DFT results

[r2SCAN+rVV10 with HSE06 band edges] orthorhombic FeP2(101) grown on cubic GaP(100): hole barrier from FeP2 into GaP = 0.293 eV, electron barrier from GaP into FeP2 = -0.305 eV
[r2SCAN+rVV10 with HSE06 band edges] tetragonal LaOCl(001) grown on tetragonal Bi2OS2(001): hole barrier from LaOCl into Bi2OS2 = -2.34 eV, electron barrier from Bi2OS2 into LaOCl = 2.32 eV
[r2SCAN+rVV10] cubic AlAs(110) grown on cubic InP(110): hole barrier from AlAs into InP = -0.20 eV
[r2SCAN+rVV10 with HSE06 band edges] tetragonal Ga2AsP(100) [zincblende (110)] grown on cubic GaP(110) (remark: not checked against measurements): hole barrier from Ga2AsP into GaP = 0.37 eV, electron barrier from GaP into Ga2AsP = -0.08 eV
[r2SCAN+rVV10 with HSE06 band edges] tetragonal Sr3Ti2O7(001) grown on chalcopyrite MgGeP2(001): hole barrier from Sr3Ti2O7 into MgGeP2 = -3.06 eV, electron barrier from MgGeP2 into Sr3Ti2O7 = -1.70 eV
[r2SCAN+rVV10 with HSE06 band edges] rhombohedral CuAlO2(01-12) grown on orthorhombic LaYO3(100): hole barrier from CuAlO2 into LaYO3 = 1.48 eV, electron barrier from LaYO3 into CuAlO2 = -1.38 eV
[r2SCAN+rVV10 with HSE06 band edges] TiO2(110) [P42/mnm] grown on hexagonal AlN(10-10): hole barrier from TiO2 into AlN = -0.59 eV, electron barrier from AlN into TiO2 = -2.86 eV
[r2SCAN+rVV10 with HSE06 band edges] cubic PbS(100) grown on rock-salt MgO(100): hole barrier from PbS into MgO = 1.74 eV, electron barrier from MgO into PbS = -4.51 eV
[r2SCAN+rVV10 with HSE06 band edges] cubic CsF(100) grown on cubic BaZrO3(100): hole barrier from CsF into BaZrO3 = -2.15 eV, electron barrier from BaZrO3 into CsF = 0.514 eV
[r2SCAN+rVV10 with HSE06 band edges] hexagonal MnTe(10-12) grown on rhombohedral Al2O3(0001), lattice match 2: hole barrier from MnTe into Al2O3 = 3.42 eV, electron barrier from Al2O3 into MnTe = -3.71 eV
[r2SCAN+rVV10] tetragonal ZnGeAs2(110) grown on tetragonal CuAlSe2(110) (remark: not checked against measurements): hole barrier from ZnGeAs2 into CuAlSe2 = 0.35 eV, electron barrier from CuAlSe2 into ZnGeAs2 = -0.57 eV
[r2SCAN+rVV10 with HSE06 band edges] hexagonal BeO(0001)A grown on perovskite GdGaO3(110) (remark: 4f levels left out): hole barrier from BeO into GdGaO3 = 0.27 eV, electron barrier from GdGaO3 into BeO = 4.04 eV
[r2SCAN+rVV10 with HSE06 band edges] cubic RbH(110) grown on tetragonal LiOH(001): hole barrier from RbH into LiOH = 2.55 eV, electron barrier from LiOH into RbH = 0.26 eV
[r2SCAN+rVV10 with HSE06 band edges] R-3m Al4C3(0001) on R-3m YOF(0001): hole barrier from Al4C3 into YOF = 3.80 eV, electron barrier from YOF into Al4C3 = -0.72 eV
[r2SCAN+rVV10 with HSE06 band edges] cubic GeTe(100) grown on tetragonal Ga2AsP(100) [zincblende (110)]: hole barrier from GeTe into Ga2AsP = 0.56 eV, electron barrier from Ga2AsP into GeTe = -0.92 eV
[r2SCAN+rVV10 with HSE06 band edges] cubic LiCl(100) grown on cubic BeS(100), lattice match 2: hole barrier from LiCl into BeS = -2.75 eV, electron barrier from BeS into LiCl = 1.07 eV
[r2SCAN+rVV10 with HSE06 band edges] monoclinic Ag2SiS3(001) grown on orthorhombic AlTaO4(010): hole barrier from Ag2SiS3 into AlTaO4 = 1.28 eV, electron barrier from AlTaO4 into Ag2SiS3 = -1.20 eV
[r2SCAN+rVV10 with HSE06 band edges] P41212 TeO2(100) on I4/mmm Ba4As2O(001): hole barrier from TeO2 into Ba4As2O = -3.10 eV, electron barrier from Ba4As2O into TeO2 = -0.111 eV
[r2SCAN+rVV10 with HSE06 band edges] SnSe(010) [Cmcm] grown on tetragonal MgF2(100): hole barrier from SnSe into MgF2 = 6.94 eV, electron barrier from MgF2 into SnSe = -2.21 eV
[r2SCAN+rVV10] cubic CuI(100) grown on tetragonal InGaAs2(001) [zincblende (100)], lattice match 4 (remark: not checked against measurements): hole barrier from CuI into InGaAs2 = 0.64 eV, electron barrier from InGaAs2 into CuI = 1.94 eV
[r2SCAN+rVV10 with HSE06 band edges] P-4m2 InGaAs2(112) [zincblende (110)] on F-43m InAs(110), fit 2 (remark: not checked against measurements): hole barrier from InGaAs2 into InAs = 0.06 eV, electron barrier from InAs into InGaAs2 = 0.33 eV
[r2SCAN+rVV10 with HSE06 band edges] X1-La2SiO5(10-1) grown on tetragonal LaCuOSe(102): hole barrier from La2SiO5 into LaCuOSe = -2.66 eV, electron barrier from LaCuOSe into La2SiO5 = 0.96 eV
[r2SCAN+rVV10 with HSE06 band edges] trigonal MgI2(0001) grown on monoclinic TiS3(001): hole barrier from MgI2 into TiS3 = -0.855 eV, electron barrier from TiS3 into MgI2 = 2.20 eV
[r2SCAN+rVV10 with HSE06 band edges] P213 RuSi(100) on Pa-3 MgSe2(100): hole barrier from RuSi into MgSe2 = 1.09 eV, electron barrier from MgSe2 into RuSi = -0.88 eV
[r2SCAN+rVV10 with HSE06 band edges] rhombohedral GeTe(11-20) grown on tetragonal HfO2(100), lattice match 2: hole barrier from GeTe into HfO2 = 3.63 eV, electron barrier from HfO2 into GeTe = -1.97 eV
[r2SCAN+rVV10 with HSE06 band edges] Pnna BiTaO4(100) on Pna21 MgSiN2(120), fit 2: hole barrier from BiTaO4 into MgSiN2 = -0.611 eV, electron barrier from MgSiN2 into BiTaO4 = -1.99 eV
[r2SCAN+rVV10 with HSE06 band edges] Pnma SrCO3(001) on F-43m SiC(111)B: hole barrier from SrCO3 into SiC = -3.45 eV, electron barrier from SiC into SrCO3 = 0.73 eV
[r2SCAN+rVV10 with HSE06 band edges] orthorhombic MoO3(100) grown on orthorhombic Ta3I7(001): hole barrier from MoO3 into Ta3I7 = -2.48 eV, electron barrier from Ta3I7 into MoO3 = -0.52 eV
[r2SCAN+rVV10 with HSE06 band edges] orthorhombic Sb2S3(100) grown on monoclinic Cu2SiSe3(010): hole barrier from Sb2S3 into Cu2SiSe3 = -1.04 eV, electron barrier from Cu2SiSe3 into Sb2S3 = -0.67 eV
[r2SCAN+rVV10 with HSE06 band edges] cubic KZnF3(100) grown on cubic Ge(100): hole barrier from KZnF3 into Ge = -4.12 eV, electron barrier from Ge into KZnF3 = 1.59 eV
[r2SCAN+rVV10 with HSE06 band edges] Ia-3 Gd2O3(110) on P3121 Te(10-10) (remark: 4f levels left out): hole barrier from Gd2O3 into Te = -2.18 eV, electron barrier from Te into Gd2O3 = 2.79 eV
[r2SCAN+rVV10 with HSE06 band edges] anti-bixbyite Mg3P2(100) grown on cubic Si(100), lattice match 2: hole barrier from Mg3P2 into Si = -0.986 eV, electron barrier from Si into Mg3P2 = 0.129 eV